Computed values

crystal; space group; theory; remark; result
L12 Pt₃Ni; Pm3̄m; DFT-r2SCAN; -; "unit cell volume (4 atoms) 57.12 Å³; volume per atom 14.28 Å³"
MgAg₂SiS₄; I4̄2m; DFT-r2SCAN; -; "unit-cell volume 346.7 Å³; number of formula units Z 2"
SnZrS₃Se; P3m1; HSE06+D3(BJ); -; "volume of the unit cell 133.6 Å³; number of atoms in the cell 6"
ordered Hg₀.₂₅Cd₀.₇₅Se; P4̄3m; r²SCAN+rVV10; -; unit-cell volume (8 atoms) 228.3 Å³
fluorite-type SnO₂; Fm3̄m; DFT (LDA); -; cell volume (12 atoms) 128.7 Å³
ZnCdMg₂O₄; P3m1; DFT (LDA); -; "conventional cell volume 100.7 Å³; number of formula units Z 1"
zinc-blende BP; -; PET-OMAD-S (machine-learned potential); -; "volume of the conventional unit cell 92.27 Å³; number of formula units Z 4; volume per atom 11.53 Å³"
PbPtAl₂Sr; Fmm2; r²SCAN+SOC; -; "volume of the unit cell 456.2 Å³; number of formula units Z 4; volume per atom 22.81 Å³"
Fe3Co9Si4; Cmmm; DFT-r2SCAN; -; "cell volume (Z = 2) 346.2 Å³; volume per atom 10.82 Å³"
HgCdSSe; P3m1; Stillinger-Weber (force field); -; "unit-cell volume 105.5 Å³; number of formula units Z 1; volume per atom 26.37 Å³"
TbNiGe3; Cmmm; DFT-PBE; -; cell volume (Z = 4) 366.0 Å³
α-AgGaO2; R-3m; MS-PBEl; -; "cell volume V (hexagonal axes) 147.4 Å³; number of formula units Z 3; volume per atom 12.28 Å³"
PuLa₃Rb₃O₈; R3̄m; DFT-r2SCAN; -; "unit-cell volume (hexagonal axes) 927.0 Å³; number of formula units Z 3"
Ag₄Se₃; I4₁/amd; DFT-r2SCAN; -; conventional cell volume (Z = 4) 777.6 Å³
AlGa₃As₄; Pmm2; GFN1-xTB (tight binding); -; "volume of the conventional unit cell 187.2 Å³; number of formula units Z 1; volume per atom 23.40 Å³"
Rb2YInI6; R3; r²SCAN+rVV10; -; "unit cell volume (hexagonal axes) 1377 Å³; number of atoms in the cell 30"
SnZn₅Sc₆; Cmmm; DFT-r2SCAN; -; "unit-cell volume 459.4 Å³; number of formula units Z 2"
ZnCu₆Pt; P4/mmm; DFT-r2SCAN; -; "unit cell volume 97.75 Å³; number of atoms in the cell 8"
TeO₂Se; P4/mmm; DFT-PBE; -; "unit cell volume 85.72 Å³; number of formula units Z 1; volume per atom 21.43 Å³"
monoclinic CuF₂; P2₁/c; DFT-PBE; -; unit cell volume (6 atoms) 74.40 Å³
HgBaAsH; P4/nmm; DFT-HSE06; doubtful: it relaxed to a cell whose proportions differ from the given one's by over 8%; conventional cell volume (Z = 2) 184.6 Å³
CdMg; Pm3̄m; DFT-r2SCAN; -; "unit cell volume 41.66 Å³; number of formula units Z 1"
Sc6MoO12; R-3; DFT-HSE06; -; "volume of the conventional unit cell (hexagonal axes) 641.1 Å³; number of atoms in the cell 57"
MgSe; R3m; DFT (LDA); -; "unit cell volume (hexagonal axes) 610.2 Å³; number of atoms in the cell 24; volume per atom 25.43 Å³"